With HSE, we obtain for K2SiS3 [C2/m] a cell volume (Z = 4) of 671.0 Å³ and a volume per atom of 27.96 Å³.

With SCAN+rVV10, we obtain for PdY₃Ba [Pm3̄m] a cell volume of 173.8 Å³ and a number of atoms in the cell of 5.

With GGA-PBEsol, we obtain for AuAgCu [I4mm] a cell volume (Z = 2) of 90.14 Å³.

Calculations on GaIrNiMg [F4̄3m] with r²SCAN yield a cell volume of 215.0 Å³ and a number of formula units Z of 4.

Calculations on RhKSeS [R3m] with r²SCAN yield a cell volume (hexagonal axes) of 259.3 Å³ and a number of formula units Z of 3.

With r²SCAN, we obtain for Na₃B₇O₁₂ [I4̄3d] a cell volume (Z = 4) of 836.9 Å³ and a volume per atom of 9.510 Å³.

With r2SCANh, we obtain for epsilon-MoO₃ a cell volume (Z = 2) of 103.6 Å³.

Calculations on Ge5S2SeTe2 [C2/m] with r²SCAN yield a cell volume (20 atoms) of 458.3 Å³.

Calculations on C14 WFe₂ with GGA-PBE (remark: doubtful) yield a cell volume (Z = 4) of 146.7 Å³.

Calculations on Zn₅PtPd₄ [P4/mmm] with r²SCAN yield a cell volume of 139.6 Å³ and a number of formula units Z of 1.

With PBE+D3(BJ), we obtain for GaTe [P6₃mc] a cell volume (16 atoms) of 477.7 Å³ and a volume per atom of 29.86 Å³.

With PET-OMAD-S+D3(BJ) (machine-learned potential), we obtain for α-PbO₂ a cell volume of 161.6 Å³, a number of atoms in the cell of 12 and a volume per atom of 13.47 Å³.